Na2NiBr4 (Cmmm); r²SCAN+U+rVV10; m*h,∥c: 0.50 mₑ